We ran DFT (LDA) on MnPd3Cu4 (space group Immm, #71) (remark: other calculations of this phase find no net moment) and found that its total spin moment per formula unit is 4.34 μB.
We ran DFT (r2SCAN) on CsYF4 (space group Fmmm, #69) and found that its total spin moment is 0.00 μB/formula unit.